With r2SCAN meta-GGA, we obtain for monoclinic MoMg2O5 in P2_1/m a magnetic moment of 0.00 μB/formula unit.
Calculations on hexagonal Ga2Rh3Ce in P6/mmm with DFT (PBE) yield a magnetic moment of 0.00 μB/formula unit.
Calculations on tetragonal InAgCa2Te4 in I-42m with r2SCAN+rVV10 yield a magnetic moment of 0.00 μB/formula unit.
With MS-B86bl, we obtain for orthorhombic NiPrB2 in Amm2 (remark: not the ground state) a magnetic moment of 2.16 μB/formula unit.